{"compound": "KLaCrO4", "space_group": "Cmme, #67", "method": "r²SCAN", "net moment per formula unit [μB]": 0.00}
{"compound": "tetragonal pentamolybdenum trisilicide", "method": "PBE0", "total spin moment per formula unit [μB]": 0.00}
{"compound": "Y2NiRu3", "space_group": "R-3m, #166", "method": "r²SCAN", "magnetic moment per formula unit [μB]": 0.00}
{"compound": "GeIr2O7", "space_group": "P2/m, #10", "method": "r2SCAN+rVV10", "magnetic moment [μB per formula unit]": 0.00}